First-principles data

r²SCAN+rVV10 gives CeCdP$_2$O$_8$ (#119) a density of 5.05 g/cm³, an energy above competing phases of -39 meV/atom and a cohesive energy of 5.66 eV/atom.
DFT (PBEsol) gives CuBa$_2$O$_2$Cl (#166) (under biaxial strain of +2% in the (0001) plane) a static permittivity of 9.